1. Ag6Sn3Ge3Si4P12 (Cm): r2SCAN+rVV10 unit cell volume 1112 Å³, number of atoms in the cell 56
2. CuHg2GaTe2S2 (P1): DFT (LDA) unit cell volume (8 atoms) 200.8 Å³, volume per atom 25.10 Å³